Task: estimate the MACE-MPA-0 (machine-learned potential) result for Sc3Ti5N8 (R-3m) (under uniaxial strain of +1% in the [1-100] direction).
Answer: strain-induced change in total energy 1.254 meV/atom and longitudinal stress in uniaxial tension (+) or compression (−) 3.897 GPa

Q: What does LDA give for LiBiS2 (R-3m) ((0001) in-plane biaxial strain of -1.5%)?
A: The strain-induced change in total energy is 3.544 meV/atom and the average in-plane normal stress (+ tensile, − compressive) is -1.790 GPa.

Q: What does optPBE-vdW give for Sn3Pt2S8Se2 (P3m1) (-1.5% uniaxial strain along [11-20])?
A: The strain-induced change in total energy is 1.951 meV/atom and the longitudinal stress in uniaxial tension (+) or compression (−) is -1.784 GPa.

Task: estimate the HSE06 result for RhSn2 (Cmce) (+2% [100] uniaxial strain, lateral dimensions fixed).
Answer: strain-induced change in total energy 4.631 meV/atom and longitudinal stress in uniaxial tension (+) or compression (−) 3.670 GPa

Task: estimate the LDA result for CdHgS2 (P3m1) ((0001) in-plane biaxial strain of +1.2%).
Answer: strain-induced change in total energy 1.995 meV/atom and average in-plane normal stress (+ tensile, − compressive) 1.205 GPa

Q: What does PET-MAD-S 1.6 (machine-learned potential) give for Nb10Pb7 (P-31m) ((0001) in-plane biaxial strain of -0.8%)?
A: The strain-induced change in total energy is 1.783 meV/atom and the average in-plane normal stress (+ tensile, − compressive) is -1.697 GPa.

Q: What does SevenNet-l3i5 (machine-learned potential) give for ScAlN2 (Pmmn) (-1.5% uniaxial strain along [100])?
A: The strain-induced change in total energy is 2.786 meV/atom and the longitudinal stress in uniaxial tension (+) or compression (−) is -6.002 GPa.

Task: estimate the r2SCAN result for Au4Si (I-42m) (under uniaxial strain of -4.5% in the [110] direction) (remark: doubtful).
Answer: strain-induced change in total energy 4.943 meV/atom

Task: estimate the MACE-MPA-0 (machine-learned potential) result for cubic SrVO3 (Pm-3m) (+6.75% shear strain between [110] and [001]).
Answer: strain-induced change in total energy 14.79 meV/atom and shear stress 5.804 GPa

Task: estimate the EAM (force field) result for Ti3Co2Cu (P4/mmm) ((001) in-plane biaxial strain of +1.5%).
Answer: strain-induced change in total energy 0.543 meV/atom and average in-plane normal stress (+ tensile, − compressive) 0.447 GPa

Task: estimate the PBEsol result for SrLi2SiTe4 (I-42m) ((001) in-plane biaxial strain of +0.8%).
Answer: strain-induced change in total energy 0.614 meV/atom and average in-plane normal stress (+ tensile, − compressive) 0.421 GPa

Task: estimate the PET-OMat-S (machine-learned potential) result for AgHg2GaTe4 (I-42m) ((001) in-plane biaxial strain of -2.25%).
Answer: strain-induced change in total energy 4.294 meV/atom and average in-plane normal stress (+ tensile, − compressive) -0.913 GPa